First-principles data

Compound & Space group & System & Functional & Remark & Result \\
\hline
Li$_{2}$MgY$_{3}$S$_{6}$ & No. 12 & - & hybrid DFT (HSE06) & - & calculated E$_{g}$ 0.00 eV \\
gamma0-Li$_{2}$MgSiO$_{4}$ & - & mobile holes (h⁺) & r2SCAN+SOC & The holes are so heavy that they may hop rather than move in bands, which the calculation assumes & Seebeck coefficient at 900 K and a carrier concentration of 1e+18 cm⁻³ 849 μV/K; Seebeck coefficient at 900 K and a carrier concentration of 1e+19 cm⁻³ 651 μV/K; Seebeck coefficient at 900 K and a carrier concentration of 1e+20 cm⁻³ 452 μV/K; Seebeck coefficient at 900 K and a carrier concentration of 1e+21 cm⁻³ 254 μV/K \\
Ba3MnSb2O9 & C2/c & - & r2SCAN+U and HSE06 & - & static dielectric constant ε$_{0}$ 19.8 \\
ZrV$_{2}$O$_{6}$ & No. 61 & - & r2SCAN+U & the magnetic order is undecided & magnetic moment per atom 0.22 μ_B/atom \\
Y$_{3}$In$_{3}$TiS$_{8}$ & No. 166 & mobile holes (h⁺) & r2SCAN+SOC & The undoped crystal's own electrons and holes change the coefficient by 10 μV/K or more up to 10¹⁹ per cm³ at 300 K, up to 10¹⁹ at 600 K and up to 10²⁰ at 900 K, and the second set's often at heavier doping and lower temperature too. Those values hang on the gap, and on giving electrons and holes the same relaxation time. r2SCAN usually makes a gap too narrow. HSE06 gives these bands a gap of 0.30 eV & Seebeck coefficient at 900 K and a carrier concentration of 1e+18 cm⁻³ 72 μV/K; Seebeck coefficient at 900 K and a carrier concentration of 1e+19 cm⁻³ 78 μV/K; Seebeck coefficient at 900 K and a carrier concentration of 1e+20 cm⁻³ 102 μV/K \\
Rb$_{2}$PbO$_{3}$ & No. 36 & mobile holes (h⁺) & r2SCAN+SOC & The holes are so heavy that they may hop rather than move in bands, which the calculation assumes & Seebeck coefficient at 300 K and a carrier concentration of 1e+18 cm⁻³ 784 μV/K; Seebeck coefficient at 300 K and a carrier concentration of 1e+19 cm⁻³ 585 μV/K; Seebeck coefficient at 300 K and a carrier concentration of 1e+20 cm⁻³ 388 μV/K; Seebeck coefficient at 300 K and a carrier concentration of 1e+21 cm⁻³ 199 μV/K \\
Cs$_{4}$UO$_{2}$(CO$_{3}$)$_{3}$ & No. 15 & - & r2SCAN shifted to the HSE06 gap & - & n at 589 nm along the indicatrix axis 45° from the crystallographic c axis 1.61; refractive index n$_{b}$ at 589 nm 1.69; principal refractive index at 589 nm (42° from a) 1.70 \\
ScAl3N4 & Pmn21 & - & hybrid DFT (HSE06) & - & volume per atom 11.2 Å³/atom \\
Rb$_{2}$YInCl$_{6}$ & No. 14 & - & r2SCAN+rVV10 shifted to the HSE06 gap & - & E$_{onset}$ (direct absorption, α = 1/μm) 4.41 eV; calculated absorption onset relative to the band gap 0.09 eV; E$_{onset}$ (direct absorption, α = 10/μm) 4.55 eV; optical absorption coefficient for vertical transitions at a wavelength of 589 nm 0.00 per μm; ideal solar cell efficiency for a 0.5 μm thick absorber with direct absorption only 0.0 % \\
CsRbKH3 & P21/m & - & r2SCAN+rVV10 shifted to the HSE06 gap & - & n at 589 nm along the indicatrix axis 47° from the crystallographic c axis 1.69; principal refractive index at 589 nm (36° from a) 1.69; refractive index n$_{b}$ at 589 nm 1.71 \\
GeSi$_{2}$O$_{6}$ & No. 15 & H$_{i}$ & hybrid DFT (HSE06) & - & (+1/-1) CTL above the VBM 4.60 eV; (+1/-1) CTL below the CBM 2.03 eV \\
Sr$_{2}$NF & No. 227 & v$_{Sr}$ & r2SCAN with HSE06 band edges & - & 300 K emission peak width (FWHM) for capture of a CBM electron by the -1 charge state 0.46 eV \\
Sc$_{3}$SbTe$_{2}$ & No. 63 & - & r2SCAN+rVV10 & - & G 42 GPa; E-modulus 106 GPa \\
HgZn4SSe4 & R3m & -1% biaxial strain in the (10-10) plane & MACE-MPA-0 (machine-learned potential) & without LO-TO splitting & top zone-centre optical mode 302 cm-1 \\
BaSr3Sb2O & I4mm & - & r2SCAN and r2SCAN+rVV10 & - & static dielectric constant ε$_{0}$ 17.2 \\
monoclinic Tl2CeAg2S4 & #12 & - & r2SCAN+rVV10 & - & m$_{e}$* 39.00 m₀ \\
Au$_{2}$Ga & No. 194 & - & DFT (r2SCAN) & - & DOS near E$_{F}$ (about ±0.2 eV) 0.314 states/eV per atom; C$_{11}$ 93.72 GPa; C$_{12}$ 102.3 GPa; C$_{13}$ 104.6 GPa; C$_{33}$ 187.4 GPa; C$_{44}$ 56.89 GPa \\
elpasolite-type (NH$_{4}$)$_{2}$NaGaF$_{6}$ & - & - & DFT (r2SCAN) & - & formation energy per atom -1.63 eV per atom \\
AgZn$_{2}$GaSe$_{4}$ & No. 6 & - & r2SCAN+SOC & The undoped crystal's own electrons and holes change the coefficient by 10 μV/K or more up to 10¹⁹ per cm³ at 300 K, up to 10²⁰ at 600 K and up to 10²⁰ at 900 K, and the second set's often at heavier doping and lower temperature too. Those values, of which some even have their sign reversed, hang on the gap, and on giving electrons and holes the same relaxation time. r2SCAN usually makes a gap too narrow. HSE06 gives these bands a gap of 0.53 eV & Seebeck coefficient at zero doping and T = 300 K -56 μV/K; Seebeck coefficient at zero doping and T = 600 K -59 μV/K; Seebeck coefficient at zero doping and T = 900 K -64 μV/K \\
Mo$_{0.85}$Hf$_{0.15}$Se$_{2}$ & No. 160 & substitutionally disordered alloy & r2SCAN+rVV10 & - & formation energy per atom -0.80 eV per atom \\
rock-salt YN & Fm-3m & - & DFT (r2SCAN) & - & bulk modulus K 170 GPa \\
NiFeV$_{4}$O$_{12}$ & No. 5 & - & r2SCAN+U & - & ρ 3.52 g/cm³; signed distance to the hull of all other phases (positive above) 16 meV/atom \\
ZrNbCo & Fmmm & - & DFT (r2SCAN) & - & single-crystal elastic constant C11 249 GPa; single-crystal elastic constant C12 108 GPa; single-crystal elastic constant C13 109 GPa; single-crystal elastic constant C22 235 GPa; single-crystal elastic constant C23 178 GPa; single-crystal elastic constant C33 210 GPa \\
CsUI$_{6}$ & No. 148 & - & r2SCAN+U & - & formation energy per atom -1.15 eV per atom \\
Ga$_{2}$TeS$_{2}$ & No. 9 & - & DFT (r2SCAN) & - & electron effective mass for density of states calculations 0.24 m₀; conduction band effective density of states N$_{c}$ at 300 K 2.9e+18 cm⁻³; energy separation between the two lowest conduction bands 0.42 eV; effective mass (holes) 1.0 m₀; m*$_{DOS}$,h 2.0 m₀; hole effective density of states (Nv) at 300 K 7.2e+19 cm⁻³ \\
TaAg3 & P-6m2 & - & DFT-PBEsol & doubtful & ρ$_{0λ}$ along c 24.93 10⁻¹⁶ Ω m² \\
RhGeTe & No. 61 & - & DFT (r2SCAN) & - & volume per atom 19.9 Å³/atom \\
BaGaSnH & No. 156 & v$_{H}$, in equilibrium with the competing phases the host would decompose into & r2SCAN with HSE06 band edges & - & ΔE$_{f}$(q = +1) with the Fermi energy at the VBM -0.15 eV; ΔE$_{f}$(q = 0) with the Fermi energy at the VBM 0.21 eV; ΔE$_{f}$(q = -1) with the Fermi energy at the VBM 0.79 eV \\
Mg$_{2}$PdGa$_{3}$ & No. 194 & - & DFT (r2SCAN) & - & palladium 4d density of states at the Fermi energy per eV per palladium atom 0.12; gallium 4s density of states at the Fermi energy per eV per gallium atom 0.067; gallium 4p density of states at the Fermi energy per eV per gallium atom 0.25 \\
Tb2Ti2O5S2 & I4/mmm & - & hybrid DFT (HSE06) & 4f levels left out & calculated direct gap E$_{g}$^dir 1.89 eV \\
SrAg$_{2}$S$_{2}$ & No. 139 & - & SevenNet-0 (machine-learned potential) & - & formation energy per atom -0.81 eV per atom \\
CrHfVO$_{6}$ & No. 102 & - & r2SCAN+U & - & Cr-site μ$_{spin}$ magnitude (incl. SOC) 2.34 Bohr magnetons; V-site μ$_{spin}$ magnitude (incl. SOC) 0.19 Bohr magnetons; net spin moment with SOC 3.00 μB per formula unit \\